Calculations on the Zn7CuLi24P4 (0001) surface (P3m1) with DFT (r2SCAN) (remark: on the first side of (0001), next to Cu, Li and Zn) yield a barrier to splitting adsorbed N2 in r2SCAN of 0.91 eV, a transition-state energy for splitting N2 in r2SCAN of -0.08 eV and an energy of N2's fragments side by side in r2SCAN of -0.96 eV.